Calculated properties

| compound | space group | case | method | calculated E_gap [eV] | expt. |
|---|---|---|---|---|---|
| Y2BiO2 | I4/mmm | +3.6% uniaxial strain along [100] | HSE06 | 0.00 | unstrained Y2BiO2 (I4/mmm): band gap = 0 eV (a metal, no gap) |